Calculated properties

With r2SCAN+rVV10 with HSE06 band edges, we obtain for Fd-3m ZnRh2O4(110) on C2/m BaBiO3(10-1) a valence offset (film less substrate) of -0.67 eV and a conduction offset (film less substrate) of 1.67 eV.
With DFT (r2SCAN), we obtain for Pt6AgZn10 [P-31m] a states at the Fermi level per eV per atom of its element (Pt 5d) of 0.23, a states at the Fermi level per eV per atom of its element (Ag 4d) of 0.052 and a states at the Fermi level per eV per atom of its element (Zn 3d) of 0.010.
With r2SCAN+rVV10, we obtain for barium orthothiosilicate (Ba₂SiS₄) [P2₁/m, No. 11] a bulk modulus of 35 GPa.
Calculations on the R-3m yttrium oxyfluoride (0001)/I4₁/amd titanium dioxide (101) heterojunction with r2SCAN+rVV10 with HSE06 band edges yield a valence offset (film less substrate) of 0.13 eV and a conduction offset (film less substrate) of 3.20 eV.
With DFT (PBEsol), we obtain for a neutral Ta monovacancy in TaFePt₂ [P4/mmm, No. 123] (periodic cell with 32 atoms) a mean outward shift of the defect site's first shell of neighbours of -0.026 Å and a largest shift of a host atom of 0.076 Å.
With hybrid DFT (HSE06), we obtain for a C atom occupying a B lattice site complexed with a Mg atom occupying a B lattice site in h-boron nitride a binding energy (positive if they attract) (Fermi level at the valence band's top) of 0.03 eV, a binding energy (positive if they attract) (Fermi level at mid-gap) of 1.82 eV and a binding energy (positive if they attract) (between neutral defects) of 3.60 eV.
With DFT (r2SCAN), we obtain for the Cu₄Zn₅(100) surface [I4/mmm, No. 139] (7.9 Å thick) a calculated band gap of 0.0 eV.
With DFT (r2SCAN), we obtain for LiCa₃OsO₆ [R-3c, No. 167] a mean Bader charge (Li) of 0.90 e, a mean Bader charge (Ca) of 1.58 e, a mean Bader charge (Os) of 2.23 e and a mean Bader charge (O) of -1.31 e.
Calculations on an Al monovacancy in ordered In₀.₅Al₀.₅Sb [R3m, No. 160] with r2SCAN+rVV10 with HSE06 band edges yield a transition level above valence band (0/-1) of 0.03 eV, a transition level below conduction band (0/-1) of 1.13 eV, a transition level above valence band (-1/-3) of 0.63 eV and a transition level below conduction band (-1/-3) of 0.53 eV.
With hybrid DFT (HSE06), we obtain for Ge₂Sn₂Se₃Te [P4mm, No. 99] (remark: doubtful: it includes the strain energy of another functional's geometry) a formation energy of -0.2 eV/atom.
With r2SCAN+U, we obtain for NbVO₄ [P2/c, No. 13] (300 K) a frequency below which heat is carried in 100 nm grains (50%) of 121 cm-1 and a frequency below which heat is carried in 100 nm grains (90%) of 307 cm-1.
Calculations on electrons in the conduction band of Ba₃GeO₅ [I4/mcm, No. 140] with HSE06 + SOC yield a highest power factor over relaxation time (300 K) of 14 ×10¹⁰ W/(m K² s), a highest power factor over relaxation time (600 K) of 25 ×10¹⁰ W/(m K² s) and a highest power factor over relaxation time (900 K) of 32 ×10¹⁰ W/(m K² s).